Simulation summary

Within DFT (r2SCAN), CaHfAu2 (space group P4/mmm) is found to have a N(E) within ~0.2 eV of EF of 0.654 states/eV per atom, an average Fermi velocity of 4.455 10⁵ m/s, a direction-averaged Drude plasma frequency of 4.770 eV, a ħω_p,ab of 5.463 eV, a c-axis unscreened plasma energy of 2.929 eV and a ρ0λ averaged over transport directions of 13.31 10⁻¹⁶ Ω m².
Within DFT (r2SCAN), Sr2Pb3 (space group #127) is found to have a N(EF) with SOC of 0.46 per eV per atom.
Within HSE06+D3(BJ), hafnium on the yttrium site (site 2 of 2) in YHBrI (space group #187) (1 in 8) is found to have a substitution energy E_sub of 3.4 eV.
HfIrPt2 (space group P4/mmm) was studied in DFT (r2SCAN), where its Hf-5d N(EF) per eV per Hf atom equals 0.10, its Ir-5d N(EF) per eV per Ir atom equals 0.94 and its Pt-5d N(EF) per eV per Pt atom equals 0.70.